With r²SCAN, we obtain for orthorhombic Ca-Sn compound CaSn [Cmcm, No. 63] a volume of 30.3 Å³/atom.